Calculated properties

Task: estimate the r2SCAN result for Cu3Ir2 (R-3m, no. 166).
Answer: states at the Fermi level 0.60 per eV per atom

Task: estimate the r2SCAN result for Ge3La2Ni4Pd (P-4m2, no. 115).
Answer: states at the Fermi level 0.73 per eV per atom

Task: estimate the r2SCAN+rVV10 result for NaZr2AsTe2 (R-3m).
Answer: states at the Fermi level 0.30 per eV per atom

Q: What does r2SCAN give for Ag3Al2Zn4 (C2/m, no. 12)?
A: The states at the Fermi level is 0.28 per eV per atom.

Task: estimate the r2SCAN result for ScMg2Ag (Cmcm).
Answer: states at the Fermi level 0.67 per eV per atom

Task: estimate the r2SCAN result for Hf3MnSb2Zr3 (P-62m, no. 189).
Answer: states at the Fermi level 0.44 per eV per atom

Task: estimate the r2SCAN result for B2BaRh2 (Fddd, no. 70).
Answer: states at the Fermi level 0.23 per eV per atom

Q: What does r2SCAN give for C2PZr3 (P63/mmc, no. 194)?
A: The states at the Fermi level is 0.25 per eV per atom.